First-principles data

In3PAs2 (Pm) (Pm-ordered, unlike-pair fraction 50%) was studied in hybrid DFT (HSE06), where its energy relative to the Pm ordering with 44% unlike pairs equals 0.763 meV atom⁻¹.